DFT results

[r2SCAN+U] K2LiVF6 (Fm-3m): electron density-of-states effective mass = 8.5 mₑ, conduction band effective density of states Nc at room temperature = 6.2e+20 per cm³, E(next same-spin CB) − E(lowest CB) = 2.21 eV, exchange splitting between the conduction band minima of the two spin channels = 1.24 eV, mh = 14 mₑ, hole DOS mass mdh = 12 mₑ
[r2SCAN+U] thallium jarosite (TlFe3S2O14H6): electron density-of-states effective mass = 9.2 mₑ, conduction band effective density of states Nc at room temperature = 7e+20 per cm³, E(next same-spin CB) − E(lowest CB) = 0.00 eV, exchange splitting between the conduction band minima of the two spin channels = 0.19 eV, mh = 1.5 mₑ, hole DOS mass mdh = 1.0 mₑ
[r2SCAN+rVV10] Rb2ZnSe2 (Ibam): electron density-of-states effective mass = 0.25 mₑ, conduction band effective density of states Nc at room temperature = 3.1e+18 per cm³, E_CB2 − E_CB1 = 1.30 eV, mh = 2.6 mₑ, hole DOS mass mdh = 6.6 mₑ, 300 K effective density of valence-band states NV = 4.3e+20 per cm³
[r2SCAN+rVV10] Li2RbSbS4 (I-42m, tetragonal): electron density-of-states effective mass = 0.71 mₑ, conduction band effective density of states Nc at room temperature = 1.5e+19 per cm³, E_CB2 − E_CB1 = 1.67 eV, mh = 2.8 mₑ, hole DOS mass mdh = 4.3 mₑ, 300 K effective density of valence-band states NV = 2.3e+20 per cm³
[r2SCAN+U] CaInMo2O8 (calcium indium molybdenum oxide) (I-4, tetragonal): electron density-of-states effective mass = 11 mₑ, conduction band effective density of states Nc at room temperature = 8.8e+20 per cm³, E(next same-spin CB) − E(lowest CB) = 0.00 eV, mh = 4.3 mₑ, hole DOS mass mdh = 6.7 mₑ, 300 K effective density of valence-band states NV = 4.3e+20 per cm³
[r2SCAN+rVV10] In2Ag2Te3S (C2, monoclinic): electron density-of-states effective mass = 0.085 mₑ, conduction band effective density of states Nc at room temperature = 6.2e+17 per cm³, E_CB2 − E_CB1 = 1.67 eV, mh = 0.50 mₑ, hole DOS mass mdh = 0.63 mₑ, 300 K effective density of valence-band states NV = 1.3e+19 per cm³
[r2SCAN+rVV10] C14H14AgN5O2 (P2/c, monoclinic): electron density-of-states effective mass = 6.0 mₑ, conduction band effective density of states Nc at room temperature = 3.7e+20 per cm³, E_CB2 − E_CB1 = 0.00 eV, hole DOS mass mdh = 21 mₑ, 300 K effective density of valence-band states NV = 2.5e+21 per cm³, energy spacing of the two uppermost valence bands = 0.00 eV
[r2SCAN] KInSe2O6 (Pnma, orthorhombic): electron density-of-states effective mass = 1.0 mₑ, conduction band effective density of states Nc at room temperature = 2.6e+19 per cm³, E_CB2 − E_CB1 = 0.00 eV, mh = 3.6 mₑ, hole DOS mass mdh = 6.2 mₑ, 300 K effective density of valence-band states NV = 3.8e+20 per cm³
[r2SCAN] Ga2LiKCs4F12 (R-3m, rhombohedral): electron density-of-states effective mass = 0.49 mₑ, conduction band effective density of states Nc at room temperature = 8.7e+18 per cm³, E_CB2 − E_CB1 = 1.32 eV, hole DOS mass mdh = 20 mₑ, 300 K effective density of valence-band states NV = 2.3e+21 per cm³, energy spacing of the two uppermost valence bands = 0.04 eV
[r2SCAN] In2O3 (C2/m): electron density-of-states effective mass = 0.19 mₑ, conduction band effective density of states Nc at room temperature = 2.1e+18 per cm³, E_CB2 − E_CB1 = 3.64 eV, mh = 4.9 mₑ, hole DOS mass mdh = 9.1 mₑ, 300 K effective density of valence-band states NV = 6.9e+20 per cm³
[r2SCAN+rVV10] LiTlSnSe2 (lithium thallium tin selenide) (C2/m, monoclinic): electron density-of-states effective mass = 0.54 mₑ, conduction band effective density of states Nc at room temperature = 9.9e+18 per cm³, E_CB2 − E_CB1 = 1.23 eV, mh = 0.43 mₑ, hole DOS mass mdh = 0.69 mₑ, 300 K effective density of valence-band states NV = 1.4e+19 per cm³
[r2SCAN+rVV10] CuZnBr4 (copper zinc bromide) (I-4, tetragonal): electron density-of-states effective mass = 3.4 mₑ, conduction band effective density of states Nc at room temperature = 1.5e+20 per cm³, E(next same-spin CB) − E(lowest CB) = 3.26 eV, exchange splitting between the conduction band minima of the two spin channels = 3.29 eV, mh = 2.5 mₑ, hole DOS mass mdh = 5.0 mₑ